| compound | space group | theory | energy above hull [meV/atom] | cohesive energy [eV/atom] | density [g/cm³] | formation energy with spin-orbit coupling [eV/atom] |
|---|---|---|---|---|---|---|
| C₃H₁₈N₉O₈Ta | Pc | r2SCAN+rVV10 | 324 | 4.12 | 2.18 | -0.547 |
| AmS₂I₂ | P-1 | r2SCAN+rVV10 | 56 | 3.35 | 5.56 | -1.033 |